{"formula": "Y-Ir-Ga compound Y3IrGa3", "sg": "C2/m", "xc": "DFT-r2SCAN", "unit-cell volume (28 atoms) [Å³]": 613.5, "volume per atom [Å³]": 21.91}
{"formula": "CoNbO3", "sg": "R-3", "xc": "MACE-MPA-0 (machine-learned potential)", "unit-cell volume (hexagonal axes, 30 atoms) [Å³]": 349.0}
{"formula": "ZnAl2SnN4", "sg": "I-4", "xc": "DFT (LDA)", "unit-cell volume [Å³]": 185.6, "number of atoms in the cell": 16, "volume per atom [Å³]": 11.60}
{"formula": "COS (carbon oxysulfide)", "sg": "R3m", "xc": "r2SCAN+rVV10", "unit-cell volume (hexagonal axes, Z = 3) [Å³]": 182.4}
{"formula": "K2TiCl2I4", "sg": "C2/m", "xc": "DFT-r2SCAN", "unit-cell volume (18 atoms) [Å³]": 645.4}
{"formula": "MgAl2SnN4 (magnesium aluminum tin nitride)", "sg": "I-4", "xc": "DFT-r2SCAN", "unit-cell volume (Z = 2) [Å³]": 192.0}
{"formula": "yttrium hypocarbide electride", "sg": "R-3m", "xc": "r2SCAN+rVV10", "unit-cell volume (hexagonal axes) [Å³]": 206.7, "number of formula units Z": 3, "volume per atom [Å³]": 22.97}
{"formula": "CaB4O7", "sg": "P21/c", "xc": "r2SCAN+D4", "unit-cell volume (96 atoms) [Å³]": 940.8, "volume per atom [Å³]": 9.800}
{"formula": "PtIn2GeO6", "sg": "R3", "xc": "vdW-DF2", "unit-cell volume (hexagonal axes, Z = 3) [Å³]": 416.4, "volume per atom [Å³]": 13.88}
{"formula": "Sr3PbF8 (strontium lead fluoride)", "sg": "Pm-3m", "xc": "DFT-PBE", "unit-cell volume (12 atoms) [Å³]": 205.1}
{"formula": "Sr2SbBr", "sg": "I41/amd", "xc": "DFT (LDA)", "unit-cell volume [Å³]": 531.1, "number of formula units Z": 4, "volume per atom [Å³]": 33.19}
{"formula": "CuPt-ordered InGaAs2", "sg": "R3m", "xc": "DFT-PBE", "unit-cell volume (hexagonal axes) [Å³]": 320.3, "number of formula units Z": 3}
{"formula": "ScSbGa2O6", "sg": "R3", "xc": "DFT-r2SCAN", "unit-cell volume (hexagonal axes) [Å³]": 678.0, "number of formula units Z": 6}
{"formula": "BaCrO4", "sg": "Pnma", "xc": "revPBE+D3", "unit-cell volume [Å³]": 379.0, "number of atoms in the cell": 24}
{"formula": "Cs2ZrF6", "sg": "P-3m1", "xc": "MACE-MPA-0 (machine-learned potential)", "unit-cell volume [Å³]": 195.6, "number of formula units Z": 1}
{"formula": "Hg4S3Te", "sg": "P3m1", "xc": "DFT-PBEsol", "unit-cell volume (8 atoms) [Å³]": 221.3}
{"formula": "Be2Zn3CdSe2S2Te2", "sg": "P1", "xc": "PET-MAD-S 1.6+D3(BJ) (machine-learned potential)", "unit-cell volume [Å³]": 262.1, "number of formula units Z": 1}
{"formula": "P4O8 (diphosphorus tetroxide)", "sg": "C2/c", "xc": "HSE06+D3", "unit-cell volume [Å³]": 645.1, "number of formula units Z": 4}
{"formula": "CsKMgCdSb2", "sg": "Pmm2", "xc": "DFT (LDA)", "unit-cell volume [Å³]": 196.0, "number of formula units Z": 1}
{"formula": "K5CuSbAs", "sg": "R3m", "xc": "PET-MAD-S 1.6 (machine-learned potential)", "unit-cell volume (hexagonal axes) [Å³]": 793.7, "number of atoms in the cell": 24}
{"formula": "Pt-Zn compound Pt3Zn5", "sg": "Cmmm", "xc": "DFT-PBEsol", "unit-cell volume [Å³]": 223.1, "number of formula units Z": 2}
{"formula": "RbNaTiGeO5", "sg": "Aem2", "xc": "DFT-r2SCAN", "unit-cell volume (Z = 4) [Å³]": 532.1}
{"formula": "Ca-Mg-Ga compound Ca2Mg2Ga15", "sg": "R-3m", "xc": "DFT-r2SCAN", "unit-cell volume (hexagonal axes, Z = 3) [Å³]": 1096}
{"formula": "Na2SO3", "sg": "P-3", "xc": "HSE06+D3", "unit-cell volume (12 atoms) [Å³]": 149.9, "volume per atom [Å³]": 12.49}